DFT results

formula, symmetry, functional, remark, result
osmium tetroxide (OsO4), I-42m, rev-vdW-DF2, -, cell volume (10 atoms) 160.8 Å³; volume per atom 16.08 Å³
WHf3N6, Ia-3, r²SCAN, -, conventional cell volume 975.2 Å³; number of atoms in the cell 80
cubic CsSnBr3, Pm-3m, r²SCAN, -, cell volume V 199.4 Å³; number of atoms in the cell 5; volume per atom 39.87 Å³
indium vanadate (InVO4), Cmcm, HSE06+D3, -, unit-cell volume 317.0 Å³; number of formula units Z 4
lanthanum copper oxytelluride (LaCuOTe), P4/nmm, MS0, -, cell volume 161.1 Å³; number of formula units Z 2
In3ZnAu2, Pn-3m, rSCAN, -, unit cell volume 268.0 Å³; number of atoms in the cell 12
Ge2SnN4, I-42d, PET-MAD-S 1.6 (machine-learned potential), -, cell volume V 348.5 Å³; number of atoms in the cell 28
AuAgSSe, R3m, MACE-MPA-0 (machine-learned potential), -, conventional cell volume (hexagonal axes) 299.7 Å³; number of atoms in the cell 12
Co2Ni, I4/mmm, r²SCAN, -, unit cell volume (6 atoms) 64.20 Å³
CuAu-ordered copper indium diselenide, -, GGA-PBEsol, -, unit-cell volume 96.56 Å³; number of formula units Z 1; volume per atom 24.14 Å³
Pb3SeTe2, Immm, GGA-PBEsol, -, volume of the conventional unit cell (Z = 2) 380.8 Å³
PtPdSi2, Pmn21, GGA-PBEsol, -, unit cell volume (8 atoms) 117.6 Å³; volume per atom 14.70 Å³
NaCl-type zirconium monosulfide, -, r²SCAN, -, unit cell volume 142.6 Å³; number of formula units Z 4
Y2La3Mg, P4/mmm, r²SCAN, doubtful: it relaxed to a cell whose proportions differ from the given one's by over 8%, cell volume V 206.1 Å³; number of formula units Z 1
CaCl2-type calcium bromide, Pnnm, HSEsol, -, volume of the conventional unit cell 193.0 Å³; number of formula units Z 2
tetragonal lithium indium oxide, -, r²SCAN, -, volume of the unit cell (Z = 4) 174.5 Å³
ZrHfY4C6, C2/m, r²SCAN, -, cell volume V 361.4 Å³; number of formula units Z 2
In5Ru4La9, I4/mmm, r²SCAN, -, unit cell volume 991.4 Å³; number of formula units Z 2
Hf3W3Ge2Si, P-62m, MACE-MPA-0 (machine-learned potential), -, unit-cell volume (Z = 1) 150.6 Å³
ZnLiSbO4, I-4, r²SCAN, -, volume of the unit cell 193.1 Å³; number of atoms in the cell 14
Cr3Si-type trimolybdenum silicide, -, HSEsol, -, unit-cell volume (8 atoms) 113.1 Å³
HfGeSi4N8, Pm, GFN1-xTB (tight binding), -, volume of the unit cell (Z = 1) 168.7 Å³
Bi3ScSe6, P21/m, r2SCAN+rVV10, -, conventional cell volume 547.2 Å³; number of formula units Z 2
LaBaO2Br, Cmmm, r2SCAN+D3, -, unit cell volume (Z = 4) 482.0 Å³